Computed values

At the MACE-MPA-0+D3(BJ) (machine-learned potential) level, Ag2SrSiTe3Se [P1, triclinic] shows a lowest optical phonon at the zone centre (negative if imaginary) of 27.76 cm⁻¹. According to PBEsol, Ag2CuMg3 [P4/mmm, tetragonal] has a lowest optical phonon at the zone centre (negative if imaginary) of 81.52 cm⁻¹, a resistivity from phonons at 300 K (in the basal plane) of 3.986 μΩ cm, a resistivity from phonons at 300 K (along c) of 4.379 μΩ cm, an electron-phonon coupling constant λ of 0.240 and an electrons' mean free path at 300 K of 23.56 nm. According to MACE-MPA-0 (machine-learned potential), W3Ta2Nb [P2/m, monoclinic] has a lowest optical phonon at the zone centre (negative if imaginary) of 98.23 cm⁻¹. According to PET-OMat-S (machine-learned potential), NiMoGe [Imma, orthorhombic] has a lowest optical phonon at the zone centre (negative if imaginary) of 29.12 cm⁻¹. According to r²SCAN, Pb3SnO6 [R-3] has a lowest optical phonon at the zone centre (negative if imaginary) of 65.07 cm⁻¹, a mean electronic relative permittivity of 6.453 and a long-wavelength refractive index (mean over directions) of 2.540. At the r2SCAN+D3(BJ) level, CdI2-type VI2 [P-3m1] (-1.5% uniaxial strain along [1-100]) shows a lowest optical phonon at the zone centre (negative if imaginary) of 90.18 cm⁻¹. At the r²SCAN level, Mn3FeB2 [Fmm2, orthorhombic] (-1% biaxial strain in the (001) plane) shows a lowest optical phonon at the zone centre (negative if imaginary) of 259.5 cm⁻¹. At the r²SCAN level, NbZnLaPbO6 [R3, rhombohedral] shows a lowest optical phonon at the zone centre (negative if imaginary) of 81.15 cm⁻¹, a mean electronic relative permittivity of 5.381, a long-wavelength refractive index (mean over directions) of 2.320 and a birefringence (extraordinary less ordinary index) of -0.013.